Crystal, Symmetry, Case, Theory, Remark, Pair binding energy (positive means attraction) for Fermi energy at mid-gap [eV], Pair binding energy (positive means attraction) for Fermi energy at the conduction band edge [eV], Pair binding energy (positive means attraction) for neutral pair from neutral constituents [eV]
monoclinic HfO2, P21/c, C on O's site next to C on O's site, hybrid DFT (HSE06), a level of C_O–C_O may be missing, 6.14, -1.09, 5.19